{"compound": "CuCdHgGaSe4", "space_group": "I-4", "method": "PET-OMAD-S (machine-learned potential)", "bulk modulus [GPa]": 58}
{"compound": "triclinic TiSOCl6", "space_group": "P-1, No. 2", "method": "rev-vdW-DF2", "electron effective mass [m₀]": 2.66}
{"compound": "monoclinic Co4CuGa11", "space_group": "P2/m, No. 10", "method": "r²SCAN", "stiffness coefficient c44 [GPa]": 84.5, "stiffness coefficient c55 [GPa]": 59.0, "stiffness coefficient c66 [GPa]": 76.1, "stiffness coefficient c15 [GPa]": 3.2, "stiffness coefficient c25 [GPa]": 13.1, "stiffness coefficient c35 [GPa]": 11.2}
{"compound": "orthorhombic LiCuPtO4", "space_group": "Imma, No. 74", "method": "r2SCAN shifted to the HSE06 gap", "theoretical absorption onset relative to the band gap [eV]": 0.17, "direct absorption edge (α = 10 μm⁻¹) [eV]": 2.69, "α_direct at λ = 589 nm [per μm]": 1.9, "photovoltaic efficiency limit of a 0.5 μm film from direct optical transitions [%]": 18.1}